DFT results

1. Na<sub>2</sub>AuAs (Cmcm, orthorhombic): HSE06 unit cell volume (Z = 4) 365.1 Å³, volume per atom 22.82 Å³
2. Nb<sub>3</sub>AsS<sub>6</sub> (P2<sub>1</sub>/m, monoclinic): r2SCAN cell volume V (20 atoms) 373.0 Å³
3. W<sub>2</sub>CuAl<sub>5</sub> (P4/mmm, tetragonal): LDA unit cell volume (8 atoms) 112.7 Å³
4. CuSnSb (Pmn2<sub>1</sub>, orthorhombic): PBEsol conventional cell volume 133.0 Å³, number of atoms in the cell 6
5. YNiB<sub>4</sub> (I4/mmm, tetragonal): PBE unit cell volume 482.9 Å³, number of formula units Z 8, volume per atom 10.06 Å³
6. K<sub>2</sub>YGaTe<sub>4</sub> (I-4, tetragonal): r2SCAN cell volume V (16 atoms) 656.8 Å³, volume per atom 41.05 Å³
7. VZr<sub>2</sub>CN<sub>2</sub> (Imm2, orthorhombic): r2SCAN+rVV10 volume of the unit cell 135.0 Å³, number of atoms in the cell 12
8. rutile MgF2 (P42/mnm): PBEsol volume of the conventional unit cell 65.36 Å³, number of formula units Z 2
9. K<sub>3</sub>BiO<sub>4</sub> (P-1, triclinic): r2SCAN cell volume (Z = 2) 303.0 Å³
10. Sc<sub>3</sub>NiPd<sub>2</sub>Al<sub>3</sub> (P-62m, hexagonal): r2SCAN volume of the unit cell 152.1 Å³, number of formula units Z 1
11. La<sub>2</sub>CdAl<sub>7</sub> (P4mm, tetragonal): r2SCAN+rVV10 conventional cell volume (Z = 1) 214.7 Å³, volume per atom 21.47 Å³
12. LuIn<sub>2</sub> (P6/mmm, hexagonal): r2SCAN cell volume 72.37 Å³, number of atoms in the cell 3, volume per atom 24.12 Å³
13. B<sub>2</sub>NAs (P-4m2, tetragonal): rev-vdW-DF2 unit cell volume 38.71 Å³, number of formula units Z 1, volume per atom 9.678 Å³
14. GeSi2 (I-4m2): SCAN unit cell volume (Z = 4) 250.4 Å³
15. LuYAg<sub>6</sub> (R-3m, rhombohedral): SevenNet-l3i5 (machine-learned potential) unit cell volume (hexagonal axes) 494.8 Å³, number of atoms in the cell 24, volume per atom 20.62 Å³
16. V<sub>2</sub>RuNi<sub>2</sub>Si<sub>4</sub> (P3m1, trigonal): LDA conventional cell volume 122.9 Å³, number of formula units Z 1